| Compound | Space group | Functional | Result |
|---|---|---|---|
| SrAg4CdO4 | C2 | MACE-MPA-0 (machine-learned potential) | volume of the unit cell (Z = 2) 383.7 Å³; volume per atom 19.18 Å³ |
| InAlB2Sb4 | Pmm2 | r2SCAN meta-GGA | unit-cell volume (8 atoms) 197.6 Å³ |
| Ti2MoTe6 | P-6m2 | rev-vdW-DF2 | unit cell volume 244.7 Å³; number of atoms in the cell 9 |
| Ti4Ru5Ga | P4/mmm | r2SCAN meta-GGA | cell volume V (10 atoms) 142.4 Å³; volume per atom 14.24 Å³ |